Calculated properties

We ran G0W0+BSE on BaPtSO6 (P312) and found that its lowest optically allowed excitonic transition energy is 3.909 eV and its index of refraction at 589 nm (excitons included) is 2.078.